First-principles data

formula, space group, system, method, remark, result
monoclinic Dy2CoSi2, C2/m, -, r²SCAN, -, elastic constant C46 1.9 GPa
tetragonal Ba2MgGa4Sn3, P-4m2, 119Sn Mössbauer spectrum, r²SCAN, -, mean isomer shift δ with respect to CaSnO3 or SnO2 2.03 mm/s
trigonal ZnPtF6, P-31c, -, r²SCAN shifted to the HSE06 gap, -, refractive index for 589 nm light polarised normal to the c axis 1.75; refractive index along the c axis at 589 nm 1.77
triclinic C13H8BrNO3S, P-1, -, r²SCAN+rVV10, -, formation energy relative to the convex hull 414 meV atom⁻¹; crystal binding energy relative to isolated atoms 5.10 eV atom⁻¹; density ρ 1.87 g/cm^3
monoclinic Ga2Si2O7, P21/c, -, r²SCAN, -, bulk modulus 130 GPa
rhombohedral CdGaSbS, R3m, -, r²SCAN+rVV10, -, shear modulus G 26 GPa; Young's modulus E 68 GPa
tetragonal Ca4BiAsO, I4mm, -, r²SCAN + SOC, -, undoped electrical conductivity over relaxation time at 600 K 0.00012 ×10¹⁸ per Ω m s; undoped electrical conductivity over relaxation time at 900 K 0.0066 ×10¹⁸ per Ω m s
orthorhombic CdSiN2, Pna21, temperature: 600 K, r²SCAN, -, κ_lat (a axis) 10 W/(m K); phonon thermal conductivity along b 11 W/(m K); lattice thermal conductivity along [001] 12 W/(m K)
ZrV2C, Cmcm, -, r²SCAN, -, formation energy per atom -0.39 eV atom⁻¹
tetragonal Y2CuAl8, P4/mmm, -, r²SCAN, -, Cu–Al nearest-neighbor distance 2.52 angstrom; nearest-neighbour spacing d(Al–Al) 2.69 angstrom; Y–Al nearest-neighbor distance 2.97 angstrom
YNi3Cu2, P6/mmm, "(11-22) surface, no spin", r²SCAN, -, surface energy γ 2.02 J/m²
tetragonal ordered TiPdCuGa0.5Al0.5, P-4m2, -, r²SCAN, -, formation energy per atom -0.53 eV atom⁻¹
orthorhombic K4IrAgSn9, Fmm2, -, r²SCAN+rVV10, -, ⟨γ⟩_Wulff 0.20 J/m²; percentage of total facet area from the dominant form in the equilibrium morphology 37 %; flatness of the equilibrium crystal habit 1.02; energy of formation for a particle 5 nanometres in size -0.150 eV atom⁻¹
CdTe, -, yttrium atom occupying a cadmium lattice site (YCd), DD-RSH-CAM, further charges may be stable, (+1/0) charge transition level above the VBM 1.96 eV; (+1/0) charge transition level below the CBM 0.01 eV
orthorhombic Ag2CuCl2F, Cmc21, -, HSE06, -, computed minimum direct energy gap 2.00 eV; computed band gap in the presence of spin-orbit coupling 1.99 eV
monoclinic InGaZnO4, P2/m, "vacancy-zinc pair (VGa–ZnGa), compositionally ordered alloy", r²SCAN, the host may rearrange around Zn_Ga–v_Ga(-1), metastable (-1/-2) charge transition level above the VBM 0.92 eV